First-principles data

With r²SCAN+rVV10, we obtain for Cs3InAs2 in Ibam a m*h,a of 1.3 mₑ, a hole effective mass along the c axis of 1.7 mₑ and an effective mass of holes in the b direction of 4.5 mₑ.
With DFT (r2SCAN), we obtain for bikitaite (Li2Al2Si4O11(OH)2·H2O) in P1 an effective mass of holes at 25° to the bc-plane normal of 29 mₑ.
With DFT (r2SCAN), we obtain for LiGeBS4 in I-4 a basal-plane hole effective mass of 1.2 mₑ and a hole effective mass along the c axis of 0.71 mₑ.
Calculations on Ag2MnGeTe4 in I-42m with r²SCAN+rVV10 yield a basal-plane hole effective mass of 0.80 mₑ and a hole effective mass along the c axis of 0.77 mₑ.
With r²SCAN+rVV10, we obtain for SrCd2Br6·8H2O in P2_12_12 a m*h,a of 1.6 mₑ, a hole effective mass along the c axis of 5.0 mₑ and an effective mass of holes in the b direction of 19 mₑ.
Calculations on ordered RhSeBr0.5Cl0.5 in Cm with r²SCAN+rVV10 yield a hole effective mass at 14 degrees from the crystallographic a direction of 0.79 mₑ, an effective mass of holes in the b direction of 1.8 mₑ and a mh* (14° from c*) of 3.4 mₑ.
With DFT (r2SCAN), we obtain for ordered Na1.5Li0.5TcO3 in C2/m a valence-band hole effective mass at an angle of 7° to c of 6.3 mₑ, an effective mass of holes in the b direction of 11 mₑ and an effective mass of holes at 7° to the bc-plane normal of 11 mₑ.
Calculations on CsNdS4 in P4/nbm with r²SCAN+rVV10 yield a basal-plane hole effective mass of 0.34 mₑ.